| Compound | Symmetry | Functional | Bulk modulus B [GPa] |
|---|---|---|---|
| BaSr$_3$N$_2$Br$_2$ | No. 6 | DFT (PBEsol) | 48 |
| U$_2$AsN$_2$ | No. 164 | r2SCAN meta-GGA | 132 |